Calculated properties

Formula, Space group, Theory, Result
Nb6Ni16Ge7, Fm-3m, r2SCAN, unit cell volume 1465 Å³; number of formula units Z 4
CsAuHgTe2, Cmme, PBEsol, unit cell volume 718.0 Å³; number of formula units Z 4
ZrOSe, "P4/nmm, #129", rev-vdW-DF2, unit cell volume 90.70 Å³; number of atoms in the cell 6
Ti4WCo3, P4/mmm, MS0, unit cell volume (Z = 1) 109.1 Å³
ordered HgCl0.5I0.5, "I4mm, #107", PBEsol, unit cell volume 249.1 Å³; number of atoms in the cell 8
CdAu5Al, P4/mmm, r2SCAN, unit cell volume 127.3 Å³; number of formula units Z 1
Hf2GaSi, "P21/m, #11", r2SCAN, unit cell volume 141.4 Å³; number of atoms in the cell 8
Hf2MnCo3, "R-3m, #166", LDA, unit cell volume (hexagonal axes) 229.8 Å³; number of atoms in the cell 18; volume per atom 12.77 Å³